Tl2CdGeTe4 in I-42m, (100) surface by DFT (r2SCAN) => surface formation energy 0.18 J m⁻²
rhombohedral Mn2Fe5Al in R-3m, (01-12)-oriented surface by DFT (r2SCAN) => surface formation energy 2.07 J m⁻²
tetragonal TaNb2 in I4/mmm, (001)-oriented surface, film thickness 9.8 Å by rev-vdW-DF2 (remark: doubtful: it includes the strain energy of another functional's geometry) => surface formation energy 2.58 J m⁻²
rhombohedral Zr4Ni4GaGe2As in R3m, (11-20)-oriented surface, spin-unpolarized by DFT (r2SCAN) => surface formation energy 2.04 J m⁻²
tetragonal KBa2SiO4F in I4/mcm, (101)-oriented surface by DFT (r2SCAN) => surface formation energy 0.68 J m⁻²
trigonal RhPd in P-3m1, (10-10)-oriented surface, film thickness 9.4 Å by TM (remark: doubtful: it includes the strain energy of another functional's geometry) => surface formation energy 2.22 J m⁻²
cubic ThAl2 in Fd-3m, (211)-oriented surface by DFT (r2SCAN) => surface formation energy 1.28 J m⁻²
Au3Sn2Sb in P63/mmc, (10-13) surface by r2SCAN+rVV10 (remark: perhaps lowered by a distortion) => surface formation energy 0.78 J m⁻²
Fe5Ga2B2 in Cmce, (001) surface, ending in 2 Fe over B by DFT (r2SCAN) => surface formation energy 2.20 J m⁻²
cubic Mn2CoAl in F-43m, (110)-oriented surface, Mn2CoAl-terminated, with Mn2CoAl beneath by DFT (r2SCAN) => surface formation energy 2.11 J m⁻²
Ruddlesden–Popper Ba3Sn2O7, (001)-oriented surface by r2SCAN+rVV10 => surface formation energy 0.69 J m⁻²
orthorhombic NOF3 in Pnma, (010)-oriented surface by r2SCAN+rVV10 => surface formation energy 0.01 J m⁻²